Calculated properties

Calculations on PtPd₃ (space group I4/mmm) with DFT-LDA yield an average DOS within approximately ±0.2 eV of the Fermi level of 1.976 states/eV per atom, a ⟨vF⟩ of 2.734 10⁵ m/s and an E − E(Pm3̄m) of 5.33 meV per atom.